First-principles data

Pb(OH)Cl (lead hydroxychloride) (C2/m) was studied in r2SCAN+rVV10, where its electron mass within layers equals 0.34 m_e, its electron density of states mass equals 0.80 m_e, its effective density of conduction states at 300 K equals 1.8e+19 per cm³, its distance to the next conduction band equals 0.40 eV, its hole mass equals 1.3 m_e and its hole mass within layers equals 0.98 m_e.

Within r2SCAN shifted to the HSE06 gap, palmierite-type Ba3Nb2O8 (R-3m) is found to have a refractive index at 589 nm (across c) of 1.94 and a refractive index at 589 nm (along c) of 1.97.

PtAg2Au9 (P4/mmm) was studied in DFT-r2SCAN, where its unscreened plasma energy of free electrons equals 6.60 eV, its plasmonic quality −ε1/ε2 at 633 nm equals 1.2, its sunlight absorbed by an opaque piece equals 25 %, its daylight through a 10 nm film equals 42 %, its width of hyperbolic range equals 0.00 eV and its mean interband ε2 from 800 to 2500 nm equals 20.

cubic double perovskite barium bismuthate was studied in DFT-r2SCAN, where its elastic constant (C11) equals 239 GPa, its elastic constant (C12) equals 62.4 GPa and its elastic constant (C44) equals 47.2 GPa.

Sc6AsN5 (P31m) was studied in SevenNet-l3i5 (machine-learned potential) (remark: without LO-TO splitting), where its highest zone-center phonon frequency equals 562 cm-1.

Sc4ZrO (R-3m) was studied in DFT-r2SCAN, where its calculated band gap equals 0.00 eV.

the (100) trirutile-type magnesium tantalate surface was studied in DFT-r2SCAN, where its surface energy equals 1.29 J/m2.

Within DFT-r2SCAN, Cu4TaO4 (P1) is found to have a density of 7.53 g/cm³, an energy above competing phases of 63 meV/atom, a cohesive energy of 5.27 eV/atom and a states at Fermi level of 0.16 per eV per atom.

a hexagonal Al5C3N(0001)/hexagonal WS2(0001) stack was studied in r2SCAN+rVV10 with HSE06 band edges, where its valence offset (film less substrate) equals 0.59 eV and its conduction offset (film less substrate) equals 1.38 eV.

Within r2SCAN+U+rVV10, Tl2Co3Cl8 (C2/m) is found to have a formation energy of -1.06 eV/atom.

SrPd2SiP (I4mm) was studied in DFT-r2SCAN, where its interband ε2 (3 eV) equals 9.5 and its interband ε2 (5 eV) equals 5.6.

Within DFT-r2SCAN, Y5RhIn2 (Pbam) is found to have a states at the Fermi level of 0.67 per eV per atom.

Mg2Ir2Al (Immm) was studied in DFT-r2SCAN, where its field gradient Vzz (Mg) equals -1.77 ×10²¹ V/m², its field gradient's asymmetry (Mg) equals 0.32, its quadrupole coupling size (Mg) equals 8.52 MHz, its highest NQR line (Mg) equals 2.51 MHz, its field gradient Vzz (Al) equals 6.66 ×10²¹ V/m² and its field gradient's asymmetry (Al) equals 0.55.

Within DFT-r2SCAN, Y5Mg4Ru (P4/mmm) is found to have a permittivity at 633 nm (ε1) of -2.1 and a permittivity at 633 nm (ε2) of 15.

Nb8AsP7 (Cmm2) (biaxially strained by +0.8% in the (010) plane) was studied in DFT-PBEsol, where its lowest optical phonon at the zone centre (negative if imaginary) equals 89.52 cm⁻¹.

Mn2CuIn (F-43m) was studied in DFT-r2SCAN, where its net magnetic moment equals 0.05 μB/atom.